Calculated properties

When SO₃ (sulfuric anhydride) in Ama2 is calculated with r2SCAN+rVV10 shifted to the HSE06 gap, the refractive index in the long-wavelength limit is 1.65, the electronic part of the relative permittivity (εel) is 2.73, the refractive index at 589 nm is 1.67, the zero-frequency electronic birefringence Δn(0) is 0.053, the birefringence at a wavelength of 589 nm is 0.055 and the reciprocal dispersive power is 66.

When V₂WMo in Fm3̄m is calculated with PBEsol, the lowest zone-center optical phonon frequency (negative if imaginary) is 193.4 cm-1.

We ran r2SCAN+U on NaLi₂UCl₆ in R3 and found that its magnetic polarization J is 0.15 T.

When O 1s core electrons in NASICON-type SrZr₄(PO₄)₆ (reference: IrO2, in space group 136) is calculated with r2SCAN, the binding energy with respect to the top of the valence band is 529.08 eV, the shift in binding energy is -0.92 eV, the ΔBE (initial-state contribution) is -3.63 eV and the final-state relaxation component of ΔBE is 2.71 eV.